Simulation summary

[DFT (r2SCAN)] trigonal Zn5N3 [P-3m1, #164]: volume of the unit cell (16 atoms) = 218.1 Å³
[hybrid DFT (HSE06)] cubic Cs2CdZnF6 [Fm-3m, #225]: volume of the unit cell (40 atoms) = 670.0 Å³, volume per atom = 16.75 Å³
[MACE-MPA-0 (machine-learned potential)] trigonal Hf4Al2CO [P-3m1, #164]: volume of the unit cell = 128.5 Å³, number of atoms in the cell = 8
[DFT (PBEsol)] tetragonal TaNbV2O10 [P4, #75]: volume of the unit cell (14 atoms) = 184.7 Å³, volume per atom = 13.19 Å³
[BEEF-vdW] hexagonal Na2CO3: volume of the unit cell (Z = 2) = 153.0 Å³
[DFT (PBEsol)] cubic MgTe [F-43m, #216]: volume of the unit cell (Z = 4) = 266.8 Å³, volume per atom = 33.35 Å³
[PET-MAD-S 1.6 (machine-learned potential)] tetragonal Fr2NaGaCl5F [I4mm, #107]: volume of the unit cell = 532.4 Å³, number of formula units Z = 2, volume per atom = 26.62 Å³
[DFT (PBEsol)] cubic Al4Sb3N [P-43m, #215]: volume of the unit cell = 185.6 Å³, number of atoms in the cell = 8